When MnTlLiBr6 (space group P312) is calculated with r2SCAN+U+rVV10, the cell volume (Z = 1) is 239.9 Å³.
We ran DFT-PBEsol on YTeF (space group P-6m2) and found that its cell volume (Z = 1) is 60.91 Å³.
We ran r2SCANh on NbScSr2O6 (space group Fm-3m) and found that its cell volume is 526.4 Å³ and its number of atoms in the cell is 40.
We ran DFT-r2SCAN on MgCoSi (space group Cmcm) and found that its cell volume (24 atoms) is 317.0 Å³.
We ran r2SCAN+D3(BJ) on carbonyl sulfide (space group R3m) and found that its cell volume (hexagonal axes, Z = 3) is 187.4 Å³.
When Cu2Fe3PdO8 (space group R-3m) is calculated with r2SCAN+U, the cell volume (hexagonal axes, Z = 3) is 454.4 Å³.
We ran DFT-r2SCAN on GaZrSc2C (space group P4/mmm) and found that its cell volume (Z = 1) is 89.24 Å³.
When Zr2Hf2C3 (space group C2/c) is calculated with DFT-r2SCAN, the cell volume is 409.6 Å³, the number of atoms in the cell is 28 and the volume per atom is 14.63 Å³.
We ran PBEsol, at 300 K with vibrations, on the crystal relaxed again in that on alpha-WB (space group I41/amd) and found that its cell volume is 165.4 Å³, its number of atoms in the cell is 16 and its volume per atom is 10.34 Å³.
When ZnBeSTe (space group R3m) is calculated with DFT-PBE, the cell volume (hexagonal axes, Z = 3) is 260.8 Å³.
When 4H hexagonal silver is calculated with PET-OMat-S (machine-learned potential), the cell volume is 71.33 Å³ and the number of atoms in the cell is 4.
We ran HSEsol on K40BiCu7O16Se8 (space group Fmm2) and found that its cell volume is 7667 Å³ and its number of atoms in the cell is 288.